When Cu$_{2}$BeSiTe$_{4}$ in I$\bar{4}$2m is calculated with HSE06+D3, the unit cell volume is 382.7 Å³ and the number of formula units Z is 2.
When Cd$_{3}$Bi$_{2}$S$_{2}$Cl$_{8}$ in C2/m is calculated with rev-vdW-DF2, the unit cell volume is 791.8 Å³ and the number of atoms in the cell is 30.